Computed values

1. YCoGa(001) (Pnma, no. 62), outermost layer Y, subsurface Ga: r2SCAN local moment on the cobalt atoms nearest the surface 1.05 μ_B
2. Ba2Cu(PO4)2 (C2/m), (001) surface, ending in O over O and Ba: r2SCAN local moment on the copper atoms nearest the surface 0.68 μ_B
3. double perovskite Sr2MgReO6(001), outermost layer a half-occupied layer of Sr2O2, subsurface MgReO4: r2SCAN local moment on the rhenium atoms nearest the surface 0.38 μ_B
4. o-MoRuP(210), outermost layer P, subsurface Mo: r2SCAN local moment on the molybdenum atoms nearest the surface 0.82 μ_B
5. B2 VRu(110) (Pm-3m, no. 221), outermost layer VRu, subsurface VRu: r2SCAN local moment on the vanadium atoms nearest the surface 1.54 μ_B
6. RuZn3(001) (I4/mmm, no. 139), outermost layer a half-occupied layer of Zn, subsurface Zn: r2SCAN local moment on the ruthenium atoms nearest the surface 0.70 μ_B
7. MnRh2O4(100) (Fd-3m, no. 227), outermost layer a half-occupied layer of Mn, subsurface 2 O: r²SCAN+U local moment on the manganese atoms nearest the surface 4.16 μ_B
8. BaVO3(110) (Pm-3m, no. 221), outermost layer a half-occupied layer of O, subsurface BaVO: r2SCAN local moment on the vanadium atoms nearest the surface 0.40 μ_B